## Sr4CaZn (P4/mmm)
PET-MAD-S 1.6 (machine-learned potential) results
volume of the unit cell (Z = 1): 266.3 Å³
volume per atom: 44.39 Å³

## monoclinic FePb4Sb6S14 (P21/c, monoclinic)
revPBE results
remark: it relaxed far from the starting structure
conventional cell volume: 1410 Å³
number of formula units Z: 2
volume per atom: 28.20 Å³

## Mn3Ge4S3Se4 (R3m)
r2SCAN results
remark: not the ground state
volume of the unit cell (hexagonal axes): 852.7 Å³
number of atoms in the cell: 42

## monoclinic NbTaMg4N6 (C2, monoclinic)
HISS results
conventional cell volume: 246.0 Å³
number of atoms in the cell: 24
volume per atom: 10.25 Å³

## ZrMoSi (Pnma)
PET-OMat-S (machine-learned potential) results
conventional cell volume: 203.6 Å³
number of atoms in the cell: 12

## orthorhombic Mn3B (Cmcm, orthorhombic)
r2SCAN results
unit cell volume (16 atoms): 172.2 Å³
volume per atom: 10.76 Å³

## trigonal TaGaCoS5 (P3m1, trigonal)
r²SCAN+rVV10 results
unit-cell volume (Z = 1): 146.4 Å³

## rhombohedral MnS (R-3m, rhombohedral)
r2SCAN results
unit cell volume (hexagonal axes): 103.5 Å³
number of atoms in the cell: 6
volume per atom: 17.26 Å³